DFT results

compound	symmetry	system	theory	remark	result
C2H6Mg	P21/c	-	AM05	doubtful: it includes the strain energy of another functional's geometry	ΔE_f -0.02 eV/atom
R3m InSe(0001) on I41/a SrWO4(112)	-	-	r2SCAN+rVV10	-	work per unit area to separate the interface into two free surfaces 0.311 J m-2; shortest nearest-neighbour distance across the interface 2.89 Å; interface dipole Δ -0.141 eV
SmAuSb₂	P4/nmm, No. 129	-	r2SCAN+rVV10	-	Sm 5d PDOS at E_F (states/eV/Sm atom) 0.26; Au 5d PDOS at E_F (states/eV/Au atom) 0.073; Sb 5s PDOS at E_F (states/eV/Sb atom) 0.029; Sb 5p PDOS at E_F (states/eV/Sb atom) 0.36
TlNbWO6	Imma	-	r2SCAN	-	6s orbital population per Tl atom (occupied states) 1.9; occupied Tl 6s band centre relative to the VBM -2.89 eV; 6p orbital population per Tl atom (occupied states) 0.3; occupied Tl 6p band centre relative to the VBM -2.45 eV; 4d orbital population per Nb atom (occupied states) 2.5; occupied Nb 4d band centre relative to the VBM -3.40 eV
CsK₃H₄	I4/mmm, No. 139	-	TASK	-	reciprocal of the direction-averaged inverse hole effective mass 1.222 m₀
oP10-chromium tetraboride	-	-	r2SCAN	-	thermal pressure coefficient along the a axis at 300 K 4.3 MPa/K; thermal pressure slope ∂P_th/∂T along b at 300 K 4.0 MPa/K; ∂P_c/∂T at constant strain at 300 K 3.8 MPa/K
La₃Si₂O₈Cl	C2/c, No. 15	-	r2SCAN	-	max. phonon frequency 1027 1/cm; maximum longitudinal phonon frequency at the Gamma point 1027 1/cm; mean vibrational frequency 384 1/cm; first-moment Debye temperature 737 K; largest phonon DOS gap 247 1/cm; zero-point energy (ZPE) 71.4 meV atom⁻¹
CaInSiH	P3m1, No. 156	-	optB88-vdW	-	reciprocal of the direction-averaged inverse hole effective mass 0.775 m₀
Sr4In3Ga	Pmm2	-	r2SCAN	-	incompressibility 29 GPa
Sc₂Pd₂In	Immm, No. 71	-	r2SCAN	-	mean Bader basin volume V_Bader of Sc 11.9 Å3; mean Bader basin volume V_Bader of Pd 24.5 Å3; mean Bader basin volume V_Bader of In 23.8 Å3
NbV₂Mo	P4/mmm, No. 123	-	r2SCAN	-	mean Bader basin volume V_Bader of Nb 17.7 Å3; mean Bader basin volume V_Bader of V 12.0 Å3; mean Bader basin volume V_Bader of Mo 18.4 Å3
Re₂C	P6₃/mmc, No. 194	-	r2SCAN	-	plasma frequency ω_p 6.20 eV; root-mean-square Fermi velocity 8.57 ×10⁵ m/s; resistivity–mean free path product (ρλ) 11.0 ×10⁻¹⁶ Ω m²; lowest free-carrier plasma energy 5.10 eV; highest plasma frequency ω_p in any direction 7.96 eV; ρ × λ (best axis) 6.77 ×10⁻¹⁶ Ω m²
Sc₂(HPO₃)₃	P6₃/m, No. 176	-	r2SCAN	-	m* of holes parallel to the (001) plane 33 m₀; hole effective mass along the c axis 12 m₀
GeV₄S₈	I4̄m2, No. 119	-	r2SCAN	-	B/G 1.38; v_l 5.76 km/s; shear sound velocity 3.50 km/s; average sound speed v_avg 3.86 km/s; Debye temp. 438 K; minimum lattice thermal conductivity 1.0 W m⁻¹ K⁻¹
C10H16B2N2O2	C2/c	-	HSE06	-	calculated E_gap 4.49 eV
La2Zn4InSi3	P-4m2	-	r2SCAN	-	absolute value of the nuclear quadrupole coupling constant of indium 297 MHz; highest In NQR frequency 49.6 MHz
K₂FeO₄ (potassium ferrate(VI))	Pnma, No. 62	-	r2SCAN+U	-	average spin moment per Fe atom including induced moments 2 Bohr magnetons
V4SiC2	Cmcm	compare: mixture	RPBE against the same mixture relaxed again	-	energy above the competing-phase mixture (RPBE) 51 meV atom⁻¹
Mg₂SiO₄ (magnesium orthosilicate)	Fd3̄m, No. 227	Ag interstitial defect (Agᵢ)	r2SCAN, against HSE06's band edges	-	donor ionization energy 2.05 eV; defect acceptor level above the valence band edge 6.12 eV; depth of the deepest CTL from the closest band edge 2.05 eV
LiScRhPt	F4̄3m, No. 216	on the lattice of MgScRhPt	HSE06	-	calculated E_gap 0.00 eV
Hf₂ZnSb₃	P4̄m2, No. 115	-	r2SCAN	metallic, and in good metals electrons carry most of the heat	electronic thermal conductivity κ_e at 300 K estimated using the Wiedemann-Franz law 18 W m⁻¹ K⁻¹; B/G 1.77; v_l 4.16 km/s; shear sound velocity 2.36 km/s; average sound speed v_avg 2.62 km/s; Debye temp. 278 K; minimum lattice thermal conductivity 0.63 W m⁻¹ K⁻¹
BeGeAs₂	I4̄2d, No. 122	-	r2SCAN	-	calculated E_g^dir 1.37 eV
Na2HfTe3	C2/m	-	r2SCAN shifted to the HSE06 gap + spin-orbit coupling	-	long-wavelength refractive index 2.89; ion-clamped dielectric constant 8.37; optical constant n at 589 nm 3.66; optical anisotropy Δn in the long-wavelength limit 0.275; birefringence at a wavelength of 589 nm 0.938; direct absorption onset at α = 1 μm⁻¹ 1.67 eV
Sr₂CuNi₃P₄	P4̄m2, No. 115	-	SOGGA11	doubtful: it includes the strain energy of another functional's geometry	ΔE_f -0.74 eV/atom
Zn2Ga5Al2	P-1	-	r2SCAN	-	V_zz(Zn) 2.95 ×10²¹ V/m²; Zn-site field-gradient asymmetry parameter 0.85; absolute value of the nuclear quadrupole coupling constant of zinc 8.69 MHz; highest Zn NQR frequency 2.36 MHz; V_zz(Al) 0.65 ×10²¹ V/m²; Al-site field-gradient asymmetry parameter 0.82
Cs2PS5	P-1	-	r2SCAN+rVV10	-	V_zz(P) 4.42 ×10²¹ V/m²; P-site field-gradient asymmetry parameter 0.29
BaHfP₂	R3̄m, No. 166	-	PET-OMat-S (machine-learned potential)	-	elastic stiffness coefficient c44 58.24 GPa; Poisson's ratio ν_H in the Hill approximation 0.247; polycrystalline longitudinal sound velocity 4.587 km/s; transverse sound velocity v_t of the polycrystalline aggregate 2.660 km/s; θ_D from elastic constants 301.7 K
Cu₂CdGeTe₂Se₂	Fmm2, No. 42	-	r2SCAN+rVV10	-	ΔE_f -0.28 eV/atom
Sr₂CuO₃ (distrontium cuprate)	Immm, No. 71	-1.2% biaxial strain in the (001) plane	EV93	-	electronic DOS in a window of about ±0.2 eV centered on the Fermi energy 0.121 states/eV per atom
PdTe₂ (palladium ditelluride)	P3̄m1, No. 164	-	r2SCAN+rVV10	-	E_exf 39.0 meV/Å^2; per-atom exfoliation energy 185 meV atom⁻¹; monolayer E_vac − E_VBM 4.73 eV
Ti₄PdAl₅	P4/mmm, No. 123	-	r2SCAN	-	V/N 15.7 Å³ per atom
hexagonal GaN(0001)A covered by PtCoO₂(011̄2)	-	-	r2SCAN+rVV10	-	shortest nearest-neighbour distance across the interface 1.76 Å; interface dipole Δ -0.933 eV